First-principles data

Compound	Symmetry	Case	experiment	Functional	Remark	Calculated band gap [eV]
monoclinic barium platinum sulfide BaPt2S4	P2_1/m, #11	-	-	GW (G₀W₀@r2SCAN)	-	2.2
YZr2NbO8	I-4	on the lattice of LaZr2NbO8	-	HSE06	-	4.9
cubic Mn-Pd compound MnPd3	Pm-3m, #221	at the lattice parameters of MnNi3	-	LDA	-	0.0
Mg8Zr16N23Se	Pm	no spin	-	r²SCAN	-	0.0
hexagonal hafnium nickel antimonide HfNiSb	P6_3/mmc, #194	spin-restricted	-	r²SCAN	-	0.0
monoclinic cesium rubidium europium fluoride Cs2RbEuF6	P2_1/c, #14	-	-	HSE06	-	5.3
V7O13	P-1	-	-	HSE06	-	1.3
GdRu2CP	Cmcm	-	-	HSE06	-	0.0
tetragonal strontium scandium niobium oxide Sr2ScNbO6	P4/mbm, #127	-	-	PBEsol	-	0.8
B0.933In0.067P	P63mc	random alloy	-	HSE06	-	1.7
rhombohedral Bi4Se3Te3	R3m, #160	+2.4% uniaxial deformation along [11-20]	-	rev-vdW-DF2	doubtful: the gap is so narrow that the bands may be crossed or inverted	0.1
BaYbAsBr	R3m	-	-	r2SCAN+rVV10	-	0.0
LaAgSeS	P3m1	-	-	r²SCAN	-	2.3
Y3ZrO6	R-3	-	-	HSE06	-	0.5
orthorhombic Ba-Pb-Bi compound Ba2PbBi2	Immm, #71	-	-	HSE06	-	0.0
hexagonal Sr-Pt-Pb compound SrPtPb	P-6m2, #187	-	-	PBEsol	-	0.0
zincblende MgSe	-	-	band gap 4.05 eV (zinc blende, 300 K)	HSE06	-	3.6
KSn3Cl7	C2/m	-	-	HSE06	-	3.1
tetragonal ErW(CN)8·4H2O	P4/nmm, #129	-	-	HSE06	4f levels left out	2.0
cubic Nb-Ir-Pt compound Nb6IrPt	Pm-3, #200	-	-	r²SCAN	-	0.0
chalcopyrite GaCuS2	-	at the r2SCAN geometry	band gap 2.44 eV (chalcopyrite)	DD-r2SCANH with spin-orbit coupling	-	2.2
rhombohedral silver arsenide AgAs3	R-3m, #166	-	-	r2SCAN+D3(BJ)-ATM	-	0.0
LiSrBi	Pnma	-	-	r2SCAN+rVV10	-	0.9
monoclinic CdGeO2	Cm, #8	-	-	rev-vdW-DF2	doubtful: it relaxed to a cell whose proportions differ from the given one's by over 8%	1.4
rhombohedral magnesium lead sulfide Mg3Pb4S7	R-3m, #166	+0.75% uniaxial deformation along [0001]	-	HSE06	-	0.4
trigonal CsGeSbI6	P312, #149	at the lattice parameters of TlGeSbI6	-	vdW-DF2	-	1.9
triclinic C20H16Cl6N4O4	P-1, #2	-	-	HSE06	-	1.5
tetragonal Ag-Zn-Ga compound Ag3Zn4Ga	P4/mmm, #123	-	-	r²SCAN	-	0.0
rhombohedral cobalt tungsten fluoride CoWF6	R-3, #148	-	-	HSE12s	doubtful	2.4
Ca3MoO6	P21/c	-	-	GW (G₀W₀@r2SCAN)	-	4.3
monoclinic CoFCl	P2_1/m, #11	parallel spins	-	rev-vdW-DF2	-	0.3
tetragonal zinc indium telluride ZnIn2Te4	I-4, #82	geometry optimized at the r²SCAN+rVV10 level	band gap 1.4 eV (indirect, photoconductivity)	r2SCANh	-	1.9